* RuAsP [Pmn2_1], valence-band holes: HSE06 + spin-orbit coupling absolute Seebeck coefficient S(T = 300 K) at doping level N = 1e+18 cm⁻³ 548 μV K⁻¹, absolute Seebeck coefficient S(T = 300 K) at doping level N = 1e+19 cm⁻³ 355 μV K⁻¹, absolute Seebeck coefficient S(T = 300 K) at doping level N = 1e+20 cm⁻³ 188 μV K⁻¹, absolute Seebeck coefficient S(T = 300 K) at doping level N = 1e+21 cm⁻³ 75 μV K⁻¹